First-principles data

## TiMoSi4 (F222)
BEEF-vdW results
cell volume V (24 atoms): 330.5 Å³

## SrGe4Se2S3 (Immm)
vdW-DF2 results
cell volume V: 511.1 Å³
number of formula units Z: 2

## KBC (P-6m2)
GGA-PBEsol results
cell volume V: 33.85 Å³
number of atoms in the cell: 3

## InGaSe2 (R3m)
r²SCAN+D3(BJ) results
cell volume V (hexagonal axes): 324.0 Å³
number of formula units Z: 3

## BaCaN4 (C2)
HSE results
cell volume V: 187.9 Å³
number of formula units Z: 2

## CuSnAsTe (R3m)
MS-PBEl results
cell volume V (hexagonal axes, Z = 3): 326.1 Å³
volume per atom: 27.18 Å³

## WTi3CN (Amm2)
vdW-DF results
cell volume V: 156.7 Å³
number of atoms in the cell: 12
volume per atom: 13.05 Å³

## InAlGe (P63/mmc)
GGA-PBEsol results
cell volume V (Z = 2): 132.3 Å³
volume per atom: 22.05 Å³

## Mn5Si (P4/mmm)
GGA-PBEsol results
cell volume V (Z = 1): 63.12 Å³

## ordered In0.8Al0.2P (R3m)
BEEF-vdW results
cell volume V (hexagonal axes): 763.7 Å³
number of atoms in the cell: 30
volume per atom: 25.46 Å³

## NiZr4S8 (C2/m)
r²SCAN results
cell volume V (26 atoms): 530.1 Å³
volume per atom: 20.39 Å³

## Ag2MnGeS4 (I-4)
r²SCAN+rVV10 results
cell volume V: 347.5 Å³
number of formula units Z: 2

## BiSI (bismuth sulfoiodide) (P3m1)
r²SCAN+rVV10 results
cell volume V (Z = 1): 98.04 Å³

## Al5N4P (I-4m2)
GGA-PBEsol results
cell volume V: 240.5 Å³
number of atoms in the cell: 20

## RbKPd (P63/mmc)
r²SCAN results
cell volume V (6 atoms): 209.8 Å³
volume per atom: 34.96 Å³

## Pt6GeSi2 (P-62m)
GGA-PBEsol results
cell volume V (9 atoms): 132.3 Å³
volume per atom: 14.70 Å³